Simulation summary

Formula; Space group; Method; Remark; Formation energy [eV atom⁻¹]
tetragonal Fr2MgH4; No. 139; r²SCAN; -; -0.28
orthorhombic Sr5Ge2Bi2; No. 64; r2SCAN+rVV10; -; -0.88
tetragonal Ag2FeCuBi2O8; No. 81; LDA; doubtful: it includes the strain energy of another functional's geometry; -0.78
ThOS; P4/nmm; GGA-PBE; -; -3.02